Computed values

| Compound | Symmetry | System | Functional | Result |
|---|---|---|---|---|
| Ni<sub>4</sub>YAs<sub>2</sub> (100) | P4<sub>2</sub>/mnm, tetragonal | Ni termination above Ni and As | r2SCAN meta-GGA | WF 4.7 eV |
| MoZrSi | Fmmm, orthorhombic | - | r2SCAN+SOC | calculated energy band gap 0.0 eV |
| CsB<sub>6</sub>As<sub>5</sub> | C2/m, monoclinic | - | HSE06 hybrid DFT | calculated direct band gap 2.12 eV; D<sub>calc</sub> 3.70 g/cm³; decomposition energy ΔE<sub>d</sub> (compound minus competing phases) -21 meV/atom |
| Ga<sub>2</sub>In<sub>2</sub>Ca<sub>5</sub> | Cmce, orthorhombic | - | r2SCAN meta-GGA | density of electronic states at ε<sub>F</sub> 0.52 per eV per atom |